Calculated properties

Compound & Space group & Functional & Result \\
\hline
Y2AlVO6 & P2_1/c & r2SCAN+U & vibrational entropy (50 K) 6 J/(mol K); vibrational entropy (100 K) 31 J/(mol K); vibrational entropy (200 K) 101 J/(mol K); vibrational entropy (298 K) 167 J/(mol K); vibrational entropy (600 K) 315 J/(mol K); vibrational entropy (1000 K) 437 J/(mol K) \\
MgAl2Se2S2 & R-3m & r2SCAN+rVV10 & vibrational entropy (50 K) 15.4 J/(mol K); vibrational entropy (100 K) 55.3 J/(mol K); vibrational entropy (200 K) 131.6 J/(mol K); vibrational entropy (298 K) 189.0 J/(mol K); vibrational entropy (600 K) 303.1 J/(mol K); vibrational entropy (1000 K) 390.6 J/(mol K) \\
CsLaS2 & R-3m & r2SCAN+rVV10 & vibrational entropy (50 K) 25.2 J/(mol K); vibrational entropy (100 K) 63.6 J/(mol K); vibrational entropy (200 K) 120.4 J/(mol K); vibrational entropy (298 K) 157.6 J/(mol K); vibrational entropy (600 K) 225.6 J/(mol K); vibrational entropy (1000 K) 276.0 J/(mol K) \\
Ca3Mo2O7 & Cc & r2SCAN+U & vibrational entropy (50 K) 10 J/(mol K); vibrational entropy (100 K) 49 J/(mol K); vibrational entropy (200 K) 149 J/(mol K); vibrational entropy (298 K) 235 J/(mol K); vibrational entropy (600 K) 419 J/(mol K); vibrational entropy (1000 K) 565 J/(mol K) \\
CuRu3O12 & R3c & r²SCAN & vibrational entropy (50 K) 83 J/(mol K); vibrational entropy (100 K) 176 J/(mol K); vibrational entropy (200 K) 323 J/(mol K); vibrational entropy (298 K) 434 J/(mol K); vibrational entropy (600 K) 667 J/(mol K); vibrational entropy (1000 K) 858 J/(mol K) \\
A15 Ta3Sb & - & r²SCAN & vibrational entropy (50 K) 14.0 J/(mol K); vibrational entropy (100 K) 50.4 J/(mol K); vibrational entropy (200 K) 107.6 J/(mol K); vibrational entropy (298 K) 145.2 J/(mol K); vibrational entropy (600 K) 213.2 J/(mol K); vibrational entropy (1000 K) 264.0 J/(mol K) \\
MgMnP2O7 & C2 & r2SCAN+U & vibrational entropy (100 K) 41 J/(mol K); vibrational entropy (200 K) 112 J/(mol K); vibrational entropy (298 K) 175 J/(mol K); vibrational entropy (600 K) 322 J/(mol K); vibrational entropy (1000 K) 449 J/(mol K) \\
SrYAgTe3 & P2_1/m & r2SCAN+rVV10 & vibrational entropy (50 K) 48.6 J/(mol K); vibrational entropy (100 K) 120.6 J/(mol K); vibrational entropy (200 K) 214.2 J/(mol K); vibrational entropy (298 K) 271.8 J/(mol K); vibrational entropy (600 K) 375.6 J/(mol K); vibrational entropy (1000 K) 451.8 J/(mol K) \\
gittinsite (CaZrSi2O7) & - & r²SCAN & vibrational entropy (100 K) 40 J/(mol K); vibrational entropy (200 K) 111 J/(mol K); vibrational entropy (298 K) 177 J/(mol K); vibrational entropy (600 K) 328 J/(mol K); vibrational entropy (1000 K) 456 J/(mol K) \\
Sc3As2S & Immm & r²SCAN & vibrational entropy (50 K) 9.0 J/(mol K); vibrational entropy (100 K) 44.4 J/(mol K); vibrational entropy (200 K) 117.6 J/(mol K); vibrational entropy (298 K) 170.4 J/(mol K); vibrational entropy (600 K) 270.6 J/(mol K); vibrational entropy (1000 K) 345.6 J/(mol K) \\
ordered ZrSe1.5S1.5 & Pm & r2SCAN+rVV10 & vibrational entropy (50 K) 11.2 J/(mol K); vibrational entropy (100 K) 38.8 J/(mol K); vibrational entropy (200 K) 88.0 J/(mol K); vibrational entropy (298 K) 122.8 J/(mol K); vibrational entropy (600 K) 189.2 J/(mol K); vibrational entropy (1000 K) 239.6 J/(mol K) \\
AlSe (aluminium monoselenide) & P-6m2 & r2SCAN+rVV10 & vibrational entropy (50 K) 7.8 J/(mol K); vibrational entropy (100 K) 21.0 J/(mol K); vibrational entropy (200 K) 43.8 J/(mol K); vibrational entropy (298 K) 60.8 J/(mol K); vibrational entropy (600 K) 93.6 J/(mol K); vibrational entropy (1000 K) 118.6 J/(mol K) \\